DFT results

1. trigonal Si₁₅BC₁₆ (P3m1, No. 156): r2SCANh net magnetic moment 0.00 μB per formula unit
2. tetragonal KNaAg₃F₅ (I4mm, No. 107): r2SCAN+U total magnetic moment 0.00 μB/formula unit
3. cubic tetranickel nitride (Pm3̄m, No. 221): mBEEF net moment per formula unit 1.95 μB
4. MnS2 (P-3m1): r2SCAN+rVV10 (remark: other calculations of this phase find no net moment) total magnetic moment per formula unit 3.0 μB